DFT results

According to r²SCAN+U, calcium bismuth plutonium oxide (CaBiPuO₆) [P3̄1c] has a distance to the convex hull of 147 meV/atom and a crystallographic density D_x of 7.14 g cm⁻³.
According to r²SCAN+rVV10, In₂TeSe₂ [C2/m] has a distance to the convex hull of 43 meV/atom, a cohesive energy of 3.19 eV/atom, a crystallographic density D_x of 5.86 g cm⁻³ and an energy of formation including the spin-orbit interaction of -0.545 eV/atom.
At the r2SCAN level, Fr₂AsOF₅ [I4mm] shows a distance to the convex hull of 0.0 meV/atom, a crystallographic density D_x of 5.33 g cm⁻³ and an energy of formation including the spin-orbit interaction of -2.519 eV/atom.
According to r2SCAN, calcium neptunium nitride (Ca₄NpN₅) [I4/m] has a distance to the convex hull of 0.0 meV/atom, a cohesive energy of 4.99 eV/atom, a crystallographic density D_x of 5.34 g cm⁻³ and an energy of formation including the spin-orbit interaction of -1.352 eV/atom.
At the r2SCAN level, sodium gadolinium fluoride (NaGd₂F₇) [R3̄m] shows a distance to the convex hull of 78 meV/atom, a cohesive energy of 5.59 eV/atom and a crystallographic density D_x of 5.31 g cm⁻³.
According to r2SCAN, francium rubidium ytterbium fluoride (Fr₂RbYbF₆) [Fm3̄m] has a distance to the convex hull of 0.0 meV/atom, a crystallographic density D_x of 6.06 g cm⁻³ and an energy of formation including the spin-orbit interaction of -3.440 eV/atom.
At the r²SCAN+U level, manganese indium osmium oxide (MnIn₂OsO₈) [Cmmm] shows a distance to the convex hull of 77 meV/atom, a crystallographic density D_x of 6.98 g cm⁻³ and an energy of formation including the spin-orbit interaction of -1.594 eV/atom.
At the r2SCAN level, Al₂CaGe₂O₈ [P3̄] shows a distance to the convex hull of 42 meV/atom, a cohesive energy of 5.72 eV/atom and a crystallographic density D_x of 3.43 g cm⁻³.
At the r2SCAN level, ZnTlPO₄ [P2₁] shows a distance to the convex hull of 0.0 meV/atom, a cohesive energy of 4.61 eV/atom, a crystallographic density D_x of 5.75 g cm⁻³ and an energy of formation including the spin-orbit interaction of -1.968 eV/atom.
At the r2SCAN level, Cs₄PoO₅ [I4] shows a distance to the convex hull of 0.0 meV/atom, a cohesive energy of 3.25 eV/atom, a crystallographic density D_x of 5.52 g cm⁻³ and an energy of formation including the spin-orbit interaction of -1.276 eV/atom.
At the r²SCAN+rVV10 level, cesium thulium hafnium telluride (Cs₂Tm₂HfTe₆) [C2/m] (remark: 4f levels left out) shows a distance to the convex hull of 7 meV/atom, a crystallographic density D_x of 5.98 g cm⁻³ and an energy of formation including the spin-orbit interaction of -1.434 eV/atom.
According to r²SCAN+U, Rb2MoCl2F4 [C2/m] has a distance to the convex hull of 0.0 meV/atom and a crystallographic density D_x of 3.51 g cm⁻³.
According to r2SCAN, thallium actinium fluoride (TlAcF₄) [I4₁/amd] has a distance to the convex hull of 61 meV/atom, a cohesive energy of 5.14 eV/atom, a crystallographic density D_x of 7.20 g cm⁻³ and an energy of formation including the spin-orbit interaction of -3.581 eV/atom.
According to r2SCAN, Fr2RbYF6 [Fm-3m] has a distance to the convex hull of 0.0 meV/atom, a crystallographic density D_x of 5.33 g cm⁻³ and an energy of formation including the spin-orbit interaction of -3.547 eV/atom.
According to r²SCAN+rVV10, C₁₀H₄F₄O₂ [P1̄] has a distance to the convex hull of 611 meV/atom, a cohesive energy of 5.05 eV/atom and a crystallographic density D_x of 1.74 g cm⁻³.
According to r²SCAN+rVV10, C₁₀H₁₈AuClCuN₄O₄ [C222₁] has a distance to the convex hull of 423 meV/atom, a cohesive energy of 4.18 eV/atom, a crystallographic density D_x of 2.38 g cm⁻³ and an energy of formation including the spin-orbit interaction of -0.107 eV/atom.
At the r²SCAN+U level, Y2MgCrO6 [P-1] shows a distance to the convex hull of 54 meV/atom and a crystallographic density D_x of 5.29 g cm⁻³.
According to r2SCAN, BiNb3O9 [P21/m] has a distance to the convex hull of 13 meV/atom, a cohesive energy of 6.23 eV/atom, a crystallographic density D_x of 6.27 g cm⁻³ and an energy of formation including the spin-orbit interaction of -2.564 eV/atom.
According to r²SCAN+U, K2Co3ScF12 [C2/m] has a distance to the convex hull of 53 meV/atom and a crystallographic density D_x of 3.04 g cm⁻³.
According to r²SCAN+rVV10, V3WSe8 [Cm] has a distance to the convex hull of 21 meV/atom, a cohesive energy of 4.51 eV/atom, a crystallographic density D_x of 6.53 g cm⁻³ and an energy of formation including the spin-orbit interaction of -0.770 eV/atom.
At the r²SCAN+rVV10 level, thallium lead bismuth chloride (TlPbBiCl₆) [P3̄1c] shows a distance to the convex hull of 60 meV/atom, a cohesive energy of 3.03 eV/atom, a crystallographic density D_x of 4.62 g cm⁻³ and an energy of formation including the spin-orbit interaction of -1.163 eV/atom.
At the r²SCAN+rVV10 level, BaBi2SnS6 [R3] shows a distance to the convex hull of 112 meV/atom, a cohesive energy of 3.73 eV/atom, a crystallographic density D_x of 5.28 g cm⁻³ and an energy of formation including the spin-orbit interaction of -0.734 eV/atom.
At the r2SCAN level, beryllium manganese selenide (BeMnSe₂) [I4̄2d] shows a distance to the convex hull of 30 meV/atom, a cohesive energy of 3.93 eV/atom and a crystallographic density D_x of 4.45 g cm⁻³.
According to r²SCAN+rVV10, Mg₂SeBr₂ [R3̄m] has a distance to the convex hull of 2 meV/atom, a cohesive energy of 3.47 eV/atom and a crystallographic density D_x of 3.97 g cm⁻³.